We ran r2SCAN+U+rVV10 on VTiCl₆ (P3̄1m) and found that its electron effective mass along the c axis is 0.65 m0.

We ran r2SCAN on MgCdO2 (R-3m) and found that its electron eff. mass (ab plane) is 0.27 m0 and its electron effective mass along the c axis is 0.24 m0.

When AmLi₃O₄ (I4/mmm) is calculated with r2SCAN, the electron eff. mass (ab plane) is 4.2 m0.

We ran r2SCAN on Cu2As2O7 (C2/m) and found that its effective mass m_n* for electrons 19° away from [101] is 2.2 m0, its m_e* along b is 2.6 m0 and its effective mass m_n* for electrons 6° away from [101̄] is 15 m0.

We ran r2SCAN+U on orthorhombic MnNaO₂ and found that its effective mass of electrons along the crystallographic a axis is 0.71 m0, its electron effective mass along the c axis is 3.4 m0 and its m_e* along b is 6.9 m0.

We ran r2SCAN+rVV10 on CdSe (P4₂/mnm) and found that its electron eff. mass (ab plane) is 0.12 m0 and its electron effective mass along the c axis is 0.11 m0. In the lab, CdSe (wurtzite, P63mc) shows an electron mass of 0.13 m_e (in the basal plane, exciton Zeeman spectra) and an electron mass of 0.13 m_e (along c).

We ran r2SCAN on RhPdF₆ (P2₁/c) and found that its m_e* along b is 5.8 m0 and its effective mass of electrons along the crystallographic a axis is 8.8 m0.

We ran r2SCAN+rVV10 on Na2SrUTe4 (I-4m2) and found that its electron eff. mass (ab plane) is 3.7 m0 and its electron effective mass along the c axis is 11 m0.